First-principles data

Formula & Symmetry & Functional & Computed VBM–CBM gap [eV] \\
\hline
Y$_2$W$_2$O$_7$(TeO$_3$)$_2$ & P$\bar{1}$ & HSE06 & 4.5 \\
LiCuF$_4$ & I4/mcm & r²SCAN+U & 2.0 \\